PBEsol gives B1 SiC a unit-cell volume of 65.64 Å³ and a number of formula units Z of 4.
r²SCAN+rVV10 predicts that Ga2Se2Te in R-3m has a cell volume V (hexagonal axes) of 353.6 Å³ and a number of formula units Z of 3.
HSEsol predicts that CdI2-type NiTe2 has a volume of the unit cell of 65.79 Å³, a number of formula units Z of 1 and a volume per atom of 21.93 Å³.
PBE gives Cu1 Pt1 Ta2 in P4/mmm a cell volume V of 64.73 Å³ and a number of atoms in the cell of 4.
PBEsol gives Pb3 Po1 Zr5 in P63/mcm a conventional cell volume (18 atoms) of 414.5 Å³.
AM05 gives Ga1 Pd1 Sr1 in P-62m a unit cell volume (9 atoms) of 194.8 Å³.
r²SCAN+rVV10 predicts that Au1 Sb2 Y6 in P-62m has a unit cell volume (Z = 1) of 249.4 Å³ and a volume per atom of 27.71 Å³.
r²SCAN predicts that TiAg2Al3 in Pm has a conventional cell volume of 97.59 Å³ and a number of formula units Z of 1.
r²SCAN predicts that Al19 Cu6 S32 in Cm has a conventional cell volume (114 atoms) of 2297 Å³.
r²SCAN+rVV10 gives Li2 S3 Ti1 in C2/m a cell volume V (24 atoms) of 388.3 Å³.
PET-MAD-S 1.6+D3(BJ) (machine-learned potential) gives MgCu2SnSeTe3 in Cm a volume of the conventional unit cell (Z = 2) of 446.2 Å³.
SevenNet-l3i5 (machine-learned potential) gives As4 Cd2 Ge1 Sn1 in I-42m a volume of the conventional unit cell (16 atoms) of 448.7 Å³.